Computed values

Q: What does r2SCAN give for Sn₂AlLa₉ (space group P4/mmm, No. 123)?
A: The theoretical E_g (with SOC) is 0.00 eV.

Task: estimate the HSE06 result for Mg₅GeBr₁₂ (space group C2/m, No. 12).
Answer: theoretical E_g (with SOC) 4.19 eV

Q: What does r²SCAN+U give for PtCu₃O₆ (space group P1, No. 1)?
A: The theoretical E_g (with SOC) is 0.00 eV.

Task: estimate the r²SCANh result for Sn₅Ga₁₉SbO₄₀ (space group Cm, No. 8).
Answer: theoretical E_g (with SOC) 1.82 eV, theoretical density 5.87 g/cm^3 and energy above the lowest-energy combination of other phases 40 meV atom⁻¹

Task: estimate the r2SCAN result for Hg₃Zr₅ (space group P4/mmm, No. 123).
Answer: theoretical E_g (with SOC) 0.00 eV

Task: estimate the r2SCAN result for Zn₄IrRhGe₂ (space group P6̄m2, No. 187).
Answer: theoretical E_g (with SOC) 0.00 eV

Task: estimate the HSE06 result for ordered Sn₀.₇₅Ge₀.₂₅ (space group P4̄m2, No. 115).
Answer: theoretical E_g (with SOC) 0.00 eV

Task: estimate the r2SCAN result for ZnAu₁₂Pd₃ (space group P4/mmm, No. 123).
Answer: theoretical E_g (with SOC) 0.00 eV

Q: What does r²SCAN+rVV10 give for TaS3 (space group P21/m)?
A: The theoretical E_g (with SOC) is 0.00 eV.
Experiment gives TaS3 (orthorhombic, C2221) a band gap of 0.11 eV (charge-density-wave (Peierls) gap 2Δ, below the Peierls transition, magnetic susceptibility vs temperature).

Q: What does r2SCAN give for GdAuZn2 (space group Cmcm)?
A: The theoretical E_g (with SOC) is 0.00 eV.

Q: What does HSE06 give for a randomly substituted solid solution of AgAlₓSc₁₋ₓO₂ (x = 0.5) (space group R3̄m, No. 166)?
A: The theoretical E_g (with SOC) is 3.08 eV.

Q: What does HSE06 give for a random alloy of VSbO5 (space group C2/c)?
A: The theoretical E_g (with SOC) is 2.79 eV.

Q: What does HSE06 give for a random alloy of Ba0.5Sr0.5S3 (space group P-421m)?
A: The theoretical E_g (with SOC) is 2.50 eV and the theoretical band gap bowing parameter is 0.01 eV.

Task: estimate the HSE06 result for a random alloy of MgSe0.378S0.622 (space group F-43m).
Answer: theoretical E_g (with SOC) 3.95 eV, theoretical band gap bowing parameter 0.86 eV and bowing parameter with spin-orbit coupling 0.95 eV

Q: What does r2SCAN give for PaSi2 (space group P6/mmm)?
A: The theoretical E_g (with SOC) is 0.00 eV.

Q: What does r2SCAN give for IrNi₆Cr (space group I4/mmm, No. 139)?
A: The theoretical E_g (with SOC) is 0.00 eV.

Q: What does r²SCAN+rVV10 give for Ti₂PaNa₃Te₆ (space group C2/m, No. 12)?
A: The theoretical E_g (with SOC) is 0.00 eV.

Task: estimate the r2SCAN result for Ta2Al4C5 (space group R-3m).
Answer: theoretical E_g (with SOC) 0.00 eV

Task: estimate the HSE06 result for CuTh2Nb3O12 (space group C2/c).
Answer: theoretical E_g (with SOC) 2.65 eV

Q: What does r2SCAN give for ordered PdSn₀.₅Ge₀.₅ (space group P2₁/c, No. 14)?
A: The theoretical E_g (with SOC) is 0.00 eV.

Task: estimate the r²SCAN+rVV10 result for PaCe₂Rb₃Te₆ (space group C2/m, No. 12).
Answer: theoretical E_g (with SOC) 0.00 eV

Task: estimate the HSE06 result for Ba2SnBr (space group C2/m).
Answer: theoretical E_g (with SOC) 0.00 eV

Task: estimate the r2SCAN result for V2PtC (space group R-3m).
Answer: theoretical E_g (with SOC) 0.00 eV

Q: What does r2SCAN give for VRhIrZn (space group F-43m)?
A: The theoretical E_g (with SOC) is 0.00 eV.

Task: estimate the r2SCAN result for Ga₅Pt₃La₂ (space group Ibam, No. 72).
Answer: theoretical E_g (with SOC) 0.00 eV

Task: estimate the r²SCAN+rVV10 result for Ba2Pt4Bi3Sb (space group P-4m2).
Answer: theoretical E_g (with SOC) 0.00 eV